Calculated properties

* Cu5 Mn2 O18 P4 [No. 5]: r²SCAN+U density 4.27 g/cm³